{"formula": "Ruddlesden-Popper Sr3Fe2O6", "xc": "HSE06", "computed band gap [eV]": 3.25}
{"formula": "KF2", "sg": "C2, No. 5", "xc": "r²SCAN shifted to the HSE06 gap", "refractive index at long wavelengths": 1.46, "electronic permittivity": 2.14, "refractive index at 589 nm": 1.49, "birefringence at long wavelengths": 0.217, "birefringence at 589 nm": 0.254, "Abbe number": 20}
{"formula": "Fe2NiB", "sg": "Pnma, No. 62", "xc": "PBEsol", "density of states within about 0.4 eV of the Fermi level [states/eV per atom]": 0.880, "spin polarisation near the Fermi level [%]": -13.83, "largest spin moment on one atom [μB]": 1.823}
{"formula": "NaNdBr4", "sg": "P2/c", "xc": "r²SCAN+rVV10", "formation energy [eV/atom]": -2.00}
{"formula": "La8As3PSe4", "sg": "R-3m, No. 166", "xc": "vdW-DF-cx", "density of states within about 0.4 eV of the Fermi level [states/eV per atom]": 0.433}
{"formula": "CuAgB2S2Se2", "sg": "C2", "xc": "HSE06", "remark": "doubtful: it includes the strain energy of another functional's geometry", "energy of mixing from CuBSSe and AgBSSe in the I212121 structure [meV/atom]": 24.43}
{"formula": "La2AuSi", "sg": "Amm2, No. 38", "xc": "PBEsol+D3(BJ)", "formation energy [eV/atom]": -0.72}
{"formula": "TiSnSe3", "sg": "Pnma, No. 62", "xc": "r²SCAN+rVV10", "electron density of states mass [m_e]": 2.8, "effective density of conduction states at 300 K [per cm³]": 1.2e+20, "distance to the next conduction band [eV]": 0.00, "hole mass [m_e]": 0.51, "hole density of states mass [m_e]": 0.89, "effective density of valence states at 300 K [per cm³]": 2.1e+19}
{"formula": "Sr3Mn2RhO9", "sg": "P-3m1, No. 164", "xc": "r²SCAN+U", "magnetic moment [μB/atom]": 0.53}
{"formula": "KSmTe2", "sg": "R-3m", "xc": "r²SCAN+rVV10", "mean phonon frequency (K) [cm-1]": 114, "mean phonon frequency (Sm) [cm-1]": 95, "mean phonon frequency (Te) [cm-1]": 94}
{"formula": "CdSnSCl2", "sg": "Cmcm, No. 63", "case": "two-dimensional crystal, 1L", "xc": "rVV10", "cleavage energy [J/m2]": 0.54}
{"formula": "Ti2C", "sg": "Fd-3m", "xc": "r²SCAN+DMFT at 600 K with a fixed double counting, paramagnetic", "paramagnet's gap by DMFT [eV]": 0.0, "mass enhancement by DMFT": 1.11, "electronic heat capacity coefficient γ by DMFT, per formula unit [mJ/(mol K²)]": 3.0, "largest instantaneous local moment along one axis by DMFT [μB]": 1.55, "paramagnet's largest lasting local moment along one axis by DMFT [μB]": 0.06}
{"formula": "SrAg3Ge2", "sg": "C2/m, No. 12", "xc": "r2SCAN", "field gradient Vzz (Sr) [×10²¹ V/m²]": 0.38, "field gradient's asymmetry (Sr)": 0.45, "quadrupole coupling size (Sr) [MHz]": 2.79, "highest NQR line (Sr) [MHz]": 0.457}
{"formula": "MnGa2TeO8", "sg": "Cmmm, No. 65", "xc": "r²SCAN+U", "gap slope with pressure [meV/GPa]": 15.8, "computed gap slope with log volume [eV]": -3.00, "computed least direct gap slope with log volume [eV]": -3.14, "log moment slope with log volume": 0.45, "hydrostatic bulk modulus [GPa]": 190}
{"formula": "lanthanum pentaphosphide", "sg": "P21/m, No. 11", "case": "mobile holes (h⁺)", "xc": "HSE06 + SOC", "Seebeck coefficient at 900 K (doping 1e+18 per cm³) [μV/K]": 22, "Seebeck coefficient at 900 K (doping 1e+19 per cm³) [μV/K]": 355, "Seebeck coefficient at 900 K (doping 1e+20 per cm³) [μV/K]": 261, "Seebeck coefficient at 900 K (doping 1e+21 per cm³) [μV/K]": 88}
{"formula": "HfP2S6", "sg": "R3, No. 146", "case": "temperature: 600 K", "xc": "r²SCAN+rVV10", "median speed (heat carriers along the best direction) [km/s]": 2.1, "median lifetime (heat carriers along the best direction) [ps]": 11}